Simulation summary

Calculations on PuGeOSe2 [P21/m] with r²SCAN yield a cohesion energy of 4.67 eV/atom, a N(EF) of 0.71 per eV per atom, a band-structure Sommerfeld coefficient γ_band of 8.40 mJ/(mol K²), a ρ of 8.11 g/cm³ and a formation energy with SOC of -1.674 eV/atom.
Calculations on Hg2TlBr [Cmcm] with r2SCAN+rVV10 yield a cohesion energy of 1.76 eV/atom, a N(EF) of 0.10 per eV per atom, a band-structure Sommerfeld coefficient γ_band of 0.92 mJ/(mol K²), a ρ of 9.57 g/cm³ and a formation energy with SOC of -0.372 eV/atom.
With r²SCAN, we obtain for In₁₃Bi₃ [Amm2] a cohesion energy of 2.34 eV/atom, a N(EF) of 0.39 per eV per atom, a band-structure Sommerfeld coefficient γ_band of 14.9 mJ/(mol K²), a ρ of 7.89 g/cm³ and a formation energy with SOC of 0.031 eV/atom.
With r²SCAN, we obtain for CeFeSi [P4/nmm] a cohesion energy of 4.91 eV/atom, a N(EF) of 0.92 per eV per atom, a band-structure Sommerfeld coefficient γ_band of 6.54 mJ/(mol K²) and a ρ of 6.58 g/cm³.
Calculations on Ti₃Mn₅B₂ [P4/mbm] with r²SCAN yield a cohesion energy of 4.60 eV/atom, a N(EF) of 0.43 per eV per atom, a band-structure Sommerfeld coefficient γ_band of 10.1 mJ/(mol K²) and a ρ of 6.15 g/cm³.
Calculations on Nb₂Cr₄Si₅ [Ibam] with r²SCAN yield a cohesion energy of 4.97 eV/atom, a N(EF) of 0.53 per eV per atom, a band-structure Sommerfeld coefficient γ_band of 13.6 mJ/(mol K²) and a ρ of 6.15 g/cm³.
Calculations on V₂Pd₄Au₃ [C2/m] with r²SCAN yield a cohesion energy of 4.19 eV/atom, a N(EF) of 0.63 per eV per atom, a band-structure Sommerfeld coefficient γ_band of 13.41 mJ/(mol K²), a ρ of 13.23 g/cm³ and a formation energy with SOC of -0.196 eV/atom.
Calculations on In₅Sn [C2/m] with r²SCAN yield a cohesion energy of 2.52 eV/atom, a N(EF) of 0.43 per eV per atom, a band-structure Sommerfeld coefficient γ_band of 6.00 mJ/(mol K²), a ρ of 7.09 g/cm³ and a formation energy with SOC of 0.020 eV/atom.
Calculations on Mg₂In₈Sn [P4/mmm] with r²SCAN yield a cohesion energy of 2.38 eV/atom, a N(EF) of 0.42 per eV per atom, a band-structure Sommerfeld coefficient γ_band of 10.9 mJ/(mol K²), a ρ of 6.36 g/cm³ and a formation energy with SOC of -0.027 eV/atom.
Calculations on Mg₃Pd₂Ga₇ [C2/c] with r²SCAN yield a cohesion energy of 3.12 eV/atom, a N(EF) of 0.26 per eV per atom, a band-structure Sommerfeld coefficient γ_band of 7.3 mJ/(mol K²) and a ρ of 6.08 g/cm³.
Calculations on Mg₂AuIn₈ [P4/mmm] with r²SCAN yield a cohesion energy of 2.46 eV/atom, a N(EF) of 0.41 per eV per atom, a band-structure Sommerfeld coefficient γ_band of 10.6 mJ/(mol K²), a ρ of 7.25 g/cm³ and a formation energy with SOC of -0.097 eV/atom.
With r²SCAN, we obtain for V3Zn4 [P63/m] a cohesion energy of 2.86 eV/atom, a N(EF) of 0.30 per eV per atom, a band-structure Sommerfeld coefficient γ_band of 4.97 mJ/(mol K²) and a ρ of 7.03 g/cm³.
With r²SCAN, we obtain for TaCoRuPt [Pmmm] a cohesion energy of 6.61 eV/atom, a N(EF) of 0.45 per eV per atom, a band-structure Sommerfeld coefficient γ_band of 4.24 mJ/(mol K²), a ρ of 15.68 g/cm³ and a formation energy with SOC of -0.445 eV/atom.
Calculations on Bi₄Sb₃Te [Pm] with r2SCAN+rVV10 yield a cohesion energy of 2.65 eV/atom, a N(EF) of 0.51 per eV per atom, a band-structure Sommerfeld coefficient γ_band of 9.68 mJ/(mol K²), a ρ of 8.47 g/cm³ and a formation energy with SOC of 0.004 eV/atom.
Calculations on Cr₂Pd₄Pt₃ [C2/m] with r²SCAN yield a cohesion energy of 4.69 eV/atom, a N(EF) of 1.13 per eV per atom, a band-structure Sommerfeld coefficient γ_band of 23.85 mJ/(mol K²), a ρ of 13.91 g/cm³ and a formation energy with SOC of -0.198 eV/atom.
Calculations on RaSrCu3AmO7 [Pmm2] with r²SCAN yield a cohesion energy of 4.79 eV/atom, a N(EF) of 0.36 per eV per atom, a band-structure Sommerfeld coefficient γ_band of 11.2 mJ/(mol K²), a ρ of 8.20 g/cm³ and a formation energy with SOC of -1.954 eV/atom.